hcp gadolinium metal was studied in DFT-r2SCAN, where its gadolinium 5d occupation number per atom equals 2.1, its centroid of the occupied Gd 5d PDOS (E$_F$ = 0) equals -1.17 eV, its gadolinium 4f occupation number per atom equals 7.0 and its centroid of the occupied Gd 4f PDOS (E$_F$ = 0) equals -5.77 eV.

SrAs$_2$O$_6$ in C2/c, monoclinic was studied in DFT-r2SCAN, where its arsenic 4s occupation number per atom equals 0.6, its centre of gravity of the occupied As 4s states with respect to the top of the valence band equals -9.12 eV, its arsenic 4p occupation number per atom equals 1.2, its centre of gravity of the occupied As 4p states with respect to the top of the valence band equals -5.18 eV, its oxygen 2p occupation number per atom equals 5.0 and its centre of gravity of the occupied O 2p states with respect to the top of the valence band equals -2.63 eV.

Mg$_3$FePt$_{12}$ in P4/mmm, tetragonal was studied in DFT-r2SCAN, where its iron 3d occupation number per atom equals 6.4, its centroid of the occupied Fe 3d PDOS (E$_F$ = 0) equals -4.12 eV, its platinum 5d occupation number per atom equals 9.0 and its centroid of the occupied Pt 5d PDOS (E$_F$ = 0) equals -3.42 eV.

Within DFT-r2SCAN, Sc2Cr4In3C3 in C2/c is found to have an indium 5p occupation number per atom of 2.3, a centroid of the occupied In 5p PDOS (E$_F$ = 0) of -3.23 eV, a carbon 2p occupation number per atom of 3.4 and a centroid of the occupied C 2p PDOS (E$_F$ = 0) of -3.70 eV.

MoNi$_5$Pt$_6$ in Cmmm, orthorhombic was studied in DFT-r2SCAN, where its molybdenum 4d occupation number per atom equals 5.1, its centroid of the occupied Mo 4d PDOS (E$_F$ = 0) equals -3.83 eV, its nickel 3d occupation number per atom equals 8.8, its centroid of the occupied Ni 3d PDOS (E$_F$ = 0) equals -1.94 eV, its platinum 5d occupation number per atom equals 8.9 and its centroid of the occupied Pt 5d PDOS (E$_F$ = 0) equals -4.01 eV.

Within r²SCAN+U, ZnNiPdF$_6$ in P$\bar{3}$1c, trigonal is found to have a zinc 3d occupation number per atom of 10, a centre of gravity of the occupied Zn 3d states with respect to the top of the valence band of -4.01 eV, a nickel 3d occupation number per atom of 8.1, a centre of gravity of the occupied Ni 3d states with respect to the top of the valence band of -2.39 eV, a palladium 4d occupation number per atom of 8.3 and a centre of gravity of the occupied Pd 4d states with respect to the top of the valence band of -1.48 eV.

Within DFT-r2SCAN, Pt5GaSn in P4/mmm is found to have a platinum 5d occupation number per atom of 9.0, a centroid of the occupied Pt 5d PDOS (E$_F$ = 0) of -3.19 eV, a gallium 4s occupation number per atom of 1.2, a centroid of the occupied Ga 4s PDOS (E$_F$ = 0) of -7.12 eV, a gallium 4p occupation number per atom of 2.1 and a centroid of the occupied Ga 4p PDOS (E$_F$ = 0) of -4.94 eV.

Within DFT-r2SCAN, MgZrZn$_{17}$ in R3m, rhombohedral is found to have a zirconium 4d occupation number per atom of 3.9, a centroid of the occupied Zr 4d PDOS (E$_F$ = 0) of -1.90 eV, a zinc 3d occupation number per atom of 10 and a centroid of the occupied Zn 3d PDOS (E$_F$ = 0) of -8.01 eV.

Within DFT-r2SCAN, Ni$_8$In$_2$Bi in P4/mmm, tetragonal is found to have a bismuth 6s occupation number per atom of 1.7, a centroid of the occupied Bi 6s PDOS (E$_F$ = 0) of -11.78 eV, a bismuth 6p occupation number per atom of 3.6 and a centroid of the occupied Bi 6p PDOS (E$_F$ = 0) of -3.87 eV.

Ti$_4$Ru$_5$Zn in P4/mmm, tetragonal was studied in DFT-r2SCAN, where its titanium 3d occupation number per atom equals 2.8, its centroid of the occupied Ti 3d PDOS (E$_F$ = 0) equals -2.38 eV, its ruthenium 4d occupation number per atom equals 7.5, its centroid of the occupied Ru 4d PDOS (E$_F$ = 0) equals -2.46 eV, its zinc 3d occupation number per atom equals 9.9 and its centroid of the occupied Zn 3d PDOS (E$_F$ = 0) equals -6.83 eV.

BaRuAl3 in Pm-3m was studied in DFT-r2SCAN, where its barium 5p occupation number per atom equals 5.9, its centroid of the occupied Ba 5p PDOS (E$_F$ = 0) equals -13.83 eV, its ruthenium 4d occupation number per atom equals 7.7, its centroid of the occupied Ru 4d PDOS (E$_F$ = 0) equals -3.12 eV, its aluminum 3p occupation number per atom equals 2.1 and its centroid of the occupied Al 3p PDOS (E$_F$ = 0) equals -2.80 eV.

Cu$_4$ScSe$_4$ in I$\bar{4}$2m, tetragonal was studied in DFT-r2SCAN, where its copper 3d occupation number per atom equals 9.7, its centroid of the occupied Cu 3d PDOS (E$_F$ = 0) equals -2.06 eV, its scandium 3d occupation number per atom equals 2.0, its centroid of the occupied Sc 3d PDOS (E$_F$ = 0) equals -2.64 eV, its selenium 4p occupation number per atom equals 4.8 and its centroid of the occupied Se 4p PDOS (E$_F$ = 0) equals -3.28 eV.

Y$_2$ZnAl$_2$ in Immm, orthorhombic was studied in DFT-r2SCAN, where its yttrium 4d occupation number per atom equals 2.1, its centroid of the occupied Y 4d PDOS (E$_F$ = 0) equals -1.41 eV, its zinc 3d occupation number per atom equals 9.9, its centroid of the occupied Zn 3d PDOS (E$_F$ = 0) equals -7.33 eV, its aluminum 3p occupation number per atom equals 2.6 and its centroid of the occupied Al 3p PDOS (E$_F$ = 0) equals -2.29 eV.

RbAg$_2$NbBr$_8$ in P$\bar{1}$, triclinic was studied in r²SCAN+rVV10, where its rubidium 4p occupation number per atom equals 6.0, its centre of gravity of the occupied Rb 4p states with respect to the top of the valence band equals -10.39 eV, its silver 4d occupation number per atom equals 9.9, its centre of gravity of the occupied Ag 4d states with respect to the top of the valence band equals -2.72 eV, its niobium 4d occupation number per atom equals 3.6 and its bromine 4p occupation number per atom equals 5.4.

ScHfNi$_2$ in Fm$\bar{3}$m, cubic was studied in DFT-r2SCAN, where its scandium 3d occupation number per atom equals 1.9, its centroid of the occupied Sc 3d PDOS (E$_F$ = 0) equals -2.49 eV, its hafnium 5d occupation number per atom equals 3.2, its centroid of the occupied Hf 5d PDOS (E$_F$ = 0) equals -2.62 eV, its nickel 3d occupation number per atom equals 8.8 and its centroid of the occupied Ni 3d PDOS (E$_F$ = 0) equals -2.29 eV.

ScAgGaSn in Pmmm, orthorhombic was studied in DFT-r2SCAN, where its scandium 3d occupation number per atom equals 2.0, its centroid of the occupied Sc 3d PDOS (E$_F$ = 0) equals -1.96 eV, its silver 4d occupation number per atom equals 9.8, its centroid of the occupied Ag 4d PDOS (E$_F$ = 0) equals -5.28 eV, its gallium 4s occupation number per atom equals 1.3 and its centroid of the occupied Ga 4s PDOS (E$_F$ = 0) equals -6.25 eV.

La3Fe2Al3 in C2/m was studied in DFT-r2SCAN, where its aluminum 3p occupation number per atom equals 2.1 and its centroid of the occupied Al 3p PDOS (E$_F$ = 0) equals -1.83 eV.

Within r²SCAN+rVV10, CaIn2Sb in I-4m2 is found to have an antimony 5p occupation number per atom of 3.6 and a centroid of the occupied Sb 5p PDOS (E$_F$ = 0) of -2.60 eV.

Within DFT-r2SCAN, Ni$_2$RhGe in P2$_1$, monoclinic is found to have a nickel 3d occupation number per atom of 8.9, a centroid of the occupied Ni 3d PDOS (E$_F$ = 0) of -1.89 eV, a rhodium 4d occupation number per atom of 8.4, a centroid of the occupied Rh 4d PDOS (E$_F$ = 0) of -3.06 eV, a germanium 4s occupation number per atom of 1.4 and a centroid of the occupied Ge 4s PDOS (E$_F$ = 0) of -10.04 eV.

CaCuAl3 in I4mm was studied in DFT-r2SCAN, where its copper 3d occupation number per atom equals 9.7, its centroid of the occupied Cu 3d PDOS (E$_F$ = 0) equals -3.56 eV, its aluminum 3p occupation number per atom equals 2.5 and its centroid of the occupied Al 3p PDOS (E$_F$ = 0) equals -2.90 eV.

Within r²SCAN+rVV10, RbHgZnCl5 in C2/c is found to have a chlorine 3p occupation number per atom of 5.7 and a centre of gravity of the occupied Cl 3p states with respect to the top of the valence band of -1.51 eV.

Within DFT-r2SCAN, HfZr$_4$Ge$_4$ in P4$_1$2$_1$2, tetragonal is found to have a germanium 4p occupation number per atom of 3.0 and a centroid of the occupied Ge 4p PDOS (E$_F$ = 0) of -2.97 eV.

Within DFT-r2SCAN, Y$_3$Mg$_3$RhCuAu in P$\bar{6}$, hexagonal is found to have an yttrium 4d occupation number per atom of 2.3, a centroid of the occupied Y 4d PDOS (E$_F$ = 0) of -1.94 eV, a rhodium 4d occupation number per atom of 8.6, a centroid of the occupied Rh 4d PDOS (E$_F$ = 0) of -2.44 eV, a copper 3d occupation number per atom of 9.8 and a centroid of the occupied Cu 3d PDOS (E$_F$ = 0) of -3.21 eV.